* MoCr2Al8 (space group C2/m): r2SCAN B_0 110 GPa
* KBaVCl6 (space group P-31c): r2SCAN+U+rVV10 shortest V–Cl bond length 2.40 angstrom, shortest Ba–Cl bond length 3.07 angstrom, shortest K–Cl bond length 3.09 angstrom
* Hf6AlAs2 (space group P-62m), (10-10) surface, 12.5 Å thick film: TM density of electronic states g(E) within roughly 0.2 eV on either side of the Fermi level 0.885 states/eV per atom
* LuScSiO5 (space group C2/c): r2SCAN mass density 5.61 g/cm3, decomposition energy (negative if stable) 3 meV/atom, cohesive energy of the solid 7.00 eV per atom
* CeAg2Sc2S6 (space group C2/m): HSE06 calculated band-gap energy 1.82 eV
* Co5Pd2 (space group C2/m), (001) surface, 15.1 Å thick film: r2SCAN calculated band-gap energy 0.00 eV
* SrAuSi2 (space group P21/m): r2SCAN imaginary part of the dielectric constant due to interband transitions at 0.5 eV 12, imaginary part of the dielectric constant due to interband transitions at 0.75 eV 13, imaginary part of the dielectric constant due to interband transitions at 1 eV 19, imaginary part of the dielectric constant due to interband transitions at 1.25 eV 21, imaginary part of the dielectric constant due to interband transitions at 1.5 eV 20, imaginary part of the dielectric constant due to interband transitions at 2 eV 18
* SrCoO6I (space group P312): HSE06 calculated band-gap energy 4.40 eV
* Hf2PtSe3STe2 (space group Cm): rVV10 cell volume per atom 26.0 Å^3/atom
* ZrTaCu2Ge4 (space group P4mm): r2SCAN average partial charge on zirconium by Bader partitioning 1.50 e, average partial charge on tantalum by Bader partitioning 1.17 e, average partial charge on copper by Bader partitioning -0.12 e, average partial charge on germanium by Bader partitioning -0.61 e
* La4Co3Ni (space group Pmm2): r2SCAN DOS at the Fermi level 0.67 per eV per atom
* CaBi (space group P63/mmc): PBEsol density of electronic states g(E) within roughly 0.2 eV on either side of the Fermi level 0.342 states/eV per atom, avg. Fermi velocity v_F 7.720 10⁵ m/s
* Y2NiP2 (space group P63/mmc): r2SCAN electric field gradient V_zz at Y -1.23 ×10²¹ V/m², quadrupole asymmetry parameter for yttrium 0.00, electric field gradient V_zz at Ni 4.42 ×10²¹ V/m², quadrupole asymmetry parameter for nickel 0.00, absolute value of eQV_zz/h at the nickel nucleus 17.3 MHz, Ni NQR frequency ν_NQR (highest line) 8.66 MHz
* WRu3Al2 (space group P4/mmm), (100)-plane biaxial strain: -2%: PBEsol (remark: without LO-TO splitting) top zone-centre optical mode 380 cm⁻¹
* IrAlSi (space group Pmn21): r2SCAN unscreened Drude plasma frequency ħω_p 4.03 eV, lowest principal unscreened plasma frequency 3.25 eV, lowest plasmon excitation energy 20.96 eV, solar absorptance at zero transmittance 55 %, visible transmittance T_vis at a film thickness of 10 nm 33 %, hyperbolic bandwidth 0.00 eV
* a-Si5B60N27H8 (2.475 g/cc): r2SCAN+rVV10 (remark: a learned potential made the glass) Cahill-Pohl lower limit to the thermal conductivity at room temperature 1.9 W/m-K, Cahill minimum lattice thermal conductivity κ_min at high temperature 3.5 W/m-K, longitudinal acoustic (LA) sound velocity v_LA 11.6 km s⁻¹, transverse sound velocity 6.78 km s⁻¹